First-principles data

Formula	Symmetry	Functional	Remark	Result
Ir2SiO6	No. 4	r²SCAN	-	volume of the unit cell 791.3 Å³; number of formula units Z 8
Pt3GeSi2	No. 21	AM05	doubtful	volume of the unit cell 189.8 Å³; number of formula units Z 2
Ge3MoO6	No. 2	r2SCAN+U+rVV10	-	volume of the unit cell (Z = 2) 248.0 Å³
TaHfCN	No. 156	PET-OMat-S (machine-learned potential)	-	volume of the unit cell 47.28 Å³; number of formula units Z 1
SrPa2O6	P-31m	r²SCAN	-	volume of the unit cell 153.2 Å³; number of formula units Z 1
Hf4ZrS6Se4	No. 156	PET-MAD-S 1.6+D3(BJ) (machine-learned potential)	-	volume of the unit cell 352.3 Å³; number of formula units Z 1
Nb4Rh4Sn3Sb	P-43m	optB88-vdW	-	volume of the unit cell 239.1 Å³; number of atoms in the cell 12
Li2HfF6 (lithium hexafluorohafnate)	No. 162	GGA-PBEsol	-	volume of the unit cell 97.81 Å³; number of formula units Z 1; volume per atom 10.87 Å³
K2VF5	Immm	r2SCAN+U	-	volume of the unit cell 264.2 Å³; number of formula units Z 2
In2Se (indium(I) selenide)	No. 164	SevenNet-0 (machine-learned potential)	-	volume of the unit cell 84.53 Å³; number of atoms in the cell 3
Na2Ni3Se4	Fmmm	r²SCAN	-	volume of the unit cell 732.3 Å³; number of formula units Z 4
elpasolite Cs2NaUCl6	-	r²SCAN	-	volume of the unit cell (Z = 4) 1305 Å³; volume per atom 32.63 Å³